First-principles data

Ni4Al (I4/m) / DFT-r2SCAN / D_calc: 7.96 g cm⁻³ / energy relative to competing phases: 49 meV atom⁻¹ / cohesive energy E_c: 4.73 eV per atom / D(E_F): 0.87 per eV per atom
8H-SiC (P63mc), at 300 kelvin / DFT-r2SCAN / median mean free path of heat-carrying phonons: 560 nm / median group velocity of heat-carrying phonons: 7.0 km s⁻¹ / median relaxation time τ of the heat carriers: 85 ps
RbLi(BH4)2 (Cmc21), holes / r2SCAN + spin-orbit coupling (remark: The holes are so heavy that they may hop rather than move in bands, which the calculation assumes) / max. power factor/τ (T = 300 K): 18 ×10¹⁰ W/(m K² s) / max. power factor/τ (T = 600 K): 21 ×10¹⁰ W/(m K² s) / max. power factor/τ (T = 900 K): 23 ×10¹⁰ W/(m K² s)
LuPd2Si2 (I4/mmm), V_Pd^{0} center, 25-atom cell, μ_i = μ_i(pure element) / DFT-PBEsol / defect formation energy: 1.94 eV
Bi4Si3O12 (I-43d) / revPBE / enthalpy of formation: -1.86 eV per atom
LaSe2 (P4/nmm) / r2SCAN + spin-orbit coupling (remark: The undoped crystal's own electrons and holes change the coefficient by 10 μV/K or more up to 10²⁰ per cm³ at 300 K, up to 10²¹ at 600 K and up to 10²¹ at 900 K, and the second set's often at heavier doping and lower temperature too. Those values hang on the overlap, and on giving electrons and holes the same relaxation time. r2SCAN can close a real gap) / σ/τ (undoped, 300 K): 490 ×10¹⁸ per Ω m s / σ/τ (undoped, 600 K): 490 ×10¹⁸ per Ω m s / σ/τ (undoped, 900 K): 480 ×10¹⁸ per Ω m s
Rb2CuTaSe4 (Fddd), V_Ta center / r2SCAN+rVV10 with HSE06 band edges (remark: further charges may be stable) / (1+/0) defect level above the top of the valence band: 1.04 eV / (1+/0) defect level below the bottom of the conduction band: 1.87 eV / (0/1−) defect level above the top of the valence band: 1.61 eV / (0/1−) defect level below the bottom of the conduction band: 1.29 eV / (1−/2−) defect level above the top of the valence band: 2.67 eV / (1−/2−) defect level below the bottom of the conduction band: 0.23 eV
Ra4Ta4O11 (P4/mmm), (112) surface / DFT-r2SCAN / surface formation energy: 1.16 J/m2
Hf3Zr4TiN8 (R-3m) / DFT-HSE06 / calculated energy gap: 0.00 eV
Cs2AgAl3F12 (R-3m) / DFT-HSE06 / calculated energy gap: 5.79 eV
Pu2Si2O7 (C2/m) / DFT-r2SCAN / magnetic moment per atom: 0.00 Bohr magnetons per atom
PbSnSTe (P4/mmm) / DFT-r2SCAN / enthalpy of formation: -0.38 eV per atom